Computed values

r2SCAN predicts that a C_N-Hᵢ pair in beta-silicon nitride has a transition level (2+/0) above E_v of -0.62 eV and a transition level (0/2−) above E_v of 3.95 eV.
r²SCAN with HSE06 band edges gives Al_Mg in MgCuP in Pnma, no. 62 (remark: further charges may be stable) a donor level (+/0) above E_v of 0.48 eV and a donor level (+/0) below E_c of 0.01 eV.
r²SCAN with HSE06 band edges predicts that C_O in TbPO₄ (terbium phosphate) in I4₁/amd, no. 141 (remark: further charges may be stable; 4f levels left out) has an acceptor level (0/−) above E_v of 4.18 eV, an acceptor level (0/−) below E_c of 3.70 eV, a double acceptor level (−/2−) above E_v of 5.20 eV and a double acceptor level (−/2−) below E_c of 2.68 eV.
r²SCAN with HSE06 band edges predicts that Sᵢ in sodalite-type Mg₄P₆N₁₂S has a donor level (+/0) above E_v of 1.05 eV, a donor level (+/0) below E_c of 5.30 eV, an acceptor level (0/−) above E_v of 4.42 eV, an acceptor level (0/−) below E_c of 1.94 eV, a double acceptor level (−/2−) above E_v of 4.85 eV and a double acceptor level (−/2−) below E_c of 1.50 eV.
r²SCAN+rVV10 with HSE06 band edges gives Sc on Mg's site in MgAl2S4 in R-3m a transition level (+/−) above E_v of 2.53 eV and a transition level (+/−) below E_c of 0.45 eV.
HSE06 gives F_Se in YPSe₃S in P1̄, no. 2 (2i Wyckoff site with reduced coordinates (0.08, 0.04, 0.73)) a donor level (+/0) above E_v of 0.84 eV, a donor level (+/0) below E_c of 1.31 eV, an acceptor level (0/−) above E_v of 1.23 eV and an acceptor level (0/−) below E_c of 0.92 eV.
HSE06 predicts that Au_Al in amorphous Al–N (50 at.% Al and 50 at.% N) (mean across sites) (remark: this method failed its lab check in oxides; a learned potential made the glass) has a donor level (+/0) above E_v of 0.51 eV, a donor level (+/0) below E_c of 3.00 eV, an acceptor level (0/−) above E_v of 1.35 eV, an acceptor level (0/−) below E_c of 2.17 eV, a double acceptor level (−/2−) above E_v of 1.68 eV and a double acceptor level (−/2−) below E_c of 1.84 eV.
HSE06 gives Zn_In in InAs (indium arsenide) an acceptor level (0/−) above E_v of 0.02 eV and an acceptor level (0/−) below E_c of 0.40 eV. In experiments on InAs (F-43m), the defect level above the valence band is 0.01 eV (for Zn, acceptor).
HSE06 gives Zr_Y in YSi₃N₅ in P2₁2₁2₁, no. 19 a donor level (+/0) above E_v of 3.28 eV, a donor level (+/0) below E_c of 1.87 eV, an acceptor level (0/−) above E_v of 4.16 eV, an acceptor level (0/−) below E_c of 0.98 eV, a double acceptor level (−/2−) above E_v of 4.41 eV and a double acceptor level (−/2−) below E_c of 0.73 eV.
HSE06 gives W_Ta in Ta₆O₁₃(TeO₃)₂ in P6₃/m, no. 176 a donor level (+/0) above E_v of 3.05 eV, a donor level (+/0) below E_c of 1.29 eV, an acceptor level (0/−) above E_v of 3.75 eV and an acceptor level (0/−) below E_c of 0.59 eV.
r²SCAN with HSE06 band edges predicts that Cr on Zn's site in chalcopyrite ZnSiAs2 in I-42d has a donor level (+/0) above E_v of 0.35 eV, a donor level (+/0) below E_c of 1.42 eV, an acceptor level (0/−) above E_v of 1.06 eV and an acceptor level (0/−) below E_c of 0.71 eV.
HSE06 predicts that N on S's site in La4Bi2S9 in Pnma (site 4c at 0.44 0.25 0.21) has a transition level (+/−) above E_v of 0.72 eV and a transition level (+/−) below E_c of 0.98 eV.
HSE06 predicts that Ni_Al in ordered AlSb₀.₅As₀.₅ in I4̄2d, no. 122 has an acceptor level (0/−) above E_v of 0.34 eV, an acceptor level (0/−) below E_c of 1.49 eV, a double acceptor level (−/2−) above E_v of 1.64 eV and a double acceptor level (−/2−) below E_c of 0.19 eV.
HSE06 predicts that Si on Ga's site in GaAl4P5 in Imm2 has a donor level (+/0) above E_v of 2.23 eV and a donor level (+/0) below E_c of 0.05 eV.
DD-RSH-CAM predicts that Vac_O in double perovskite barium dysprosium niobate (remark: further charges may be stable; The perfect crystal gains by a distortion that a defect or a carrier set off in another calculation, so it is probably unstable at 0 K, and these numbers are for the undistorted form; 4f levels left out) has a double donor level (2+/+) above E_v of 4.18 eV, a double donor level (2+/+) below E_c of 1.45 eV, a donor level (+/0) above E_v of 4.90 eV and a donor level (+/0) below E_c of 0.74 eV.
r²SCAN with HSE06 band edges gives Vac_Be in BeSiAsP in I2₁2₁2₁, no. 24 (remark: further charges may be stable) a transition level (2+/0) above E_v of 0.20 eV, a transition level (2+/0) below E_c of 1.32 eV, an acceptor level (0/−) above E_v of 0.34 eV, an acceptor level (0/−) below E_c of 1.19 eV, a double acceptor level (−/2−) above E_v of 0.75 eV and a double acceptor level (−/2−) below E_c of 0.78 eV.
HSE06 gives Vac_H in C₁₆H₁₂K₂O₆ in P2₁/c, no. 14 (reduced coordinates (0.19, 0.71, 0.24), position 4e) a donor level (+/0) above E_v of 2.31 eV, a donor level (+/0) below E_c of 2.39 eV, an acceptor level (0/−) above E_v of 3.36 eV and an acceptor level (0/−) below E_c of 1.34 eV.
r²SCAN with HSE06 band edges gives S_O in scheelite-type calcium selenate a donor level (+/0) above E_v of 2.13 eV and a donor level (+/0) below E_c of 3.65 eV.
r2SCAN gives a Nb_Hf-Sc_Hf pair in monoclinic hafnium oxide in P2₁/c, no. 14 an acceptor level (0/−) above E_v of 3.39 eV and a double acceptor level (−/2−) above E_v of 3.98 eV.
HSE06 gives a N_O-Fᵢ pair in InGaZnO₄ (IGZO) in P2/m, no. 10 (long-range-ordered alloy) (remark: N_O–F_i(0) can rearrange into a lower defect; the host may rearrange around N_O–F_i(0); N_O–F_i can rearrange into a lower defect) an acceptor level (0/−) above E_v of 2.27 eV and an acceptor level (0/−) below E_c of 0.71 eV.
r²SCAN+rVV10 with HSE06 band edges gives Sn_Bi in LaPdBi in F4̄3m, no. 216 an acceptor level (0/−) above E_v of 0.01 eV and an acceptor level (0/−) below E_c of 0.47 eV.
HSE06 gives O on F's site in NaVO2F2 in P21 (site 2a at 0.12 1.0 0.89) a triple donor level (3+/2+) above E_v of 0.65 eV, a triple donor level (3+/2+) below E_c of 3.21 eV, a double donor level (2+/+) above E_v of 0.94 eV, a double donor level (2+/+) below E_c of 2.92 eV, a transition level (+/−) above E_v of 2.19 eV and a transition level (+/−) below E_c of 1.67 eV.
r²SCAN with HSE06 band edges predicts that Si_Ga in GaAlO₃ in R32, no. 155 has a donor level (+/0) above E_v of 5.99 eV and a donor level (+/0) below E_c of 0.03 eV.
r²SCAN with HSE06 band edges predicts that Mg_Al in anorthite (CAS2) in P1̄, no. 2 (2i Wyckoff site with reduced coordinates (0.02, 0.78, 0.56)) (remark: further charges may be stable) has an acceptor level (0/−) above E_v of 2.11 eV and an acceptor level (0/−) below E_c of 4.61 eV.
HSE06 predicts that Ta on Zr's site in ZrP2O7 in Pnnm (remark: further charges may be stable; The perfect crystal gains by a distortion that a defect or a carrier set off in another calculation, so it is probably unstable at 0 K, and these numbers are for the undistorted form) has a donor level (+/0) above E_v of 4.55 eV and a donor level (+/0) below E_c of 1.52 eV.
HSE06 predicts that Ti on Zr's site next to Y on Zr's site in monoclinic ZrO2 in P21/c has an acceptor level (0/−) above E_v of 0.71 eV, an acceptor level (0/−) below E_c of 4.49 eV, a double acceptor level (−/2−) above E_v of 4.01 eV and a double acceptor level (−/2−) below E_c of 1.19 eV.
DD-RSH-CAM predicts that Vac_As in ordered TiRhSb₀.₅As₀.₅ in Pm, no. 6 (1b position, fractional coordinates 0.62, 0.5, 0.37) (remark: further charges may be stable) has a triple acceptor level (2−/3−) above E_v of 1.13 eV and a triple acceptor level (2−/3−) below E_c of 0.23 eV.
HSE06 gives a Vac_S-Vac_S pair in molybdenite (molybdenum disulfide) in P6₃/mmc, no. 194 an acceptor level (0/−) above E_v of 0.70 eV and an acceptor level (0/−) below E_c of 0.74 eV.
HSE06 gives F_S in SrAu₂S₂ in I4₁/amd, no. 141 a transition level (+/−) above E_v of 0.78 eV and a transition level (+/−) below E_c of 1.65 eV.
r2SCAN gives B on Be's site next to a vacancy of O in wurtzite BeO in P63mc (remark: B_Be–v_O(-3) can rearrange into a lower defect; B_Be–v_O can rearrange into a lower defect) a transition level (−/3−) above E_v of 7.29 eV.
DD-RSH-CAM predicts that Sr vacancy in Sr6Sc2Al4O15 in C2 (site 4c at 0.16 0.55 0.97) has a transition level (2+/0) above E_v of 1.80 eV, a transition level (2+/0) below E_c of 5.66 eV, a transition level (0/2−) above E_v of 2.36 eV and a transition level (0/2−) below E_c of 5.10 eV.
DD-RSH-CAM gives Sb_B in h-boron nitride a double donor level (2+/+) above E_v of 1.19 eV, a double donor level (2+/+) below E_c of 5.55 eV, a donor level (+/0) above E_v of 1.35 eV, a donor level (+/0) below E_c of 5.38 eV, a transition level (0/2−) above E_v of 5.65 eV and a transition level (0/2−) below E_c of 1.09 eV.